Sc₃Sb₂Te [C2/m, #12], C2/m ordering; r²SCAN; crystal density 5.475 g/cm³; mean NN distance 2.920 angstrom; cell length a 7.210 angstrom; lattice parameter b 12.51 angstrom; length of lattice vector c 7.216 angstrom; β (conventional cell) 109.4 °
CdAlAsSe [R3m, #160]; GW (G0W0@HSE06); computed band gap 2.35 eV